1. In4N3As in P3m1, No. 156: PET-OMat-S (machine-learned potential) unit cell volume 151.1 Å³, number of formula units Z 1